Simulation summary

ordered PtSe<sub>0.25</sub>S<sub>0.75</sub> (P-4m2) | DFT-r2SCAN | calculated VBM–CBM gap: 0.62 eV
calcium palladium gold nitride (Ca<sub>2</sub>PdAuN) (P4/mmm) | DFT-HSE06 | calculated VBM–CBM gap: 0.00 eV
C<sub>10</sub>H<sub>8</sub>I<sub>2</sub>N<sub>2</sub>Pd (C2/c) | DFT-HSE06 | calculated VBM–CBM gap: 2.58 eV
zinc nitride (ZnN<sub>6</sub>) (C2) | MGGAC | calculated VBM–CBM gap: 4.31 eV
Mg3Ga, (111) film, about 12 Å thick | HISS | calculated VBM–CBM gap: 0.00 eV
(010)-oriented In<sub>2</sub>SnTeO<sub>8</sub> surface (Cmmm), 10.5-Å-thick slab | HSE12s+SOC | calculated VBM–CBM gap: 3.12 eV
strontium molybdenum oxide (Sr<sub>3</sub>MoO<sub>6</sub>) (C2/m) | DFT-HSE06 | calculated VBM–CBM gap: 3.59 eV
Sr<sub>2</sub>AsCl (R-3m) | HSE12 | calculated VBM–CBM gap: 2.31 eV